Calculated properties

## BaO₁₁P₂Ta₂ (#166)
r²SCAN results
average QTAIM charge of Ba: 1.72 e
average QTAIM charge of Ta: 3.13 e
average QTAIM charge of P: 3.89 e
average QTAIM charge of O: -1.43 e

## NiSn intermetallic (#55)
r²SCAN results
average QTAIM charge of Ni: -0.36 e
average QTAIM charge of Sn: 0.36 e

## palladium gold telluride Pd₅AuTe (#123)
r²SCAN results
average QTAIM charge of Pd: -0.05 e
average QTAIM charge of Au: -0.19 e
average QTAIM charge of Te: 0.43 e

## magnesium nickel germanide MgNi₂Ge (#63)
r²SCAN results
average QTAIM charge of Mg: 1.60 e
average QTAIM charge of Ni: -0.65 e
average QTAIM charge of Ge: -0.30 e

## Ti₆IrPt₅ intermetallic (#12)
r²SCAN results
average QTAIM charge of Ti: 1.43 e
average QTAIM charge of Ir: -1.48 e
average QTAIM charge of Pt: -1.42 e

## CaMg₂Cu intermetallic (#63)
r²SCAN results
average QTAIM charge of Ca: 1.29 e
average QTAIM charge of Mg: 0.84 e
average QTAIM charge of Cu: -2.96 e

## AgAlO₇P₂ (#14)
r²SCAN results
average QTAIM charge of Ag: 0.75 e
average QTAIM charge of Al: 2.63 e
average QTAIM charge of P: 3.90 e
average QTAIM charge of O: -1.60 e

## calcium bismuth antimonide Ca₃BiSb (#59)
r²SCAN+rVV10 results
average QTAIM charge of Ca: 1.39 e
average QTAIM charge of Bi: -2.06 e
average QTAIM charge of Sb: -2.10 e

## Br₃C₂Gd₄ (#62)
r²SCAN results
average QTAIM charge of Gd: 1.65 e
average QTAIM charge of C: -2.17 e
average QTAIM charge of Br: -0.75 e

## hafnium zirconium nitride HfZr₅N₆ (#12)
r²SCAN results
average QTAIM charge of Hf: 2.14 e
average QTAIM charge of Zr: 1.96 e
average QTAIM charge of N: -1.99 e

## SSc₆Se₂ (#14)
r²SCAN results
average QTAIM charge of Se: -1.78 e
average QTAIM charge of S: -1.74 e

## SrCa₂Au₆ intermetallic (#71)
r²SCAN results
average QTAIM charge of Sr: 1.46 e
average QTAIM charge of Ca: 1.44 e
average QTAIM charge of Au: -0.72 e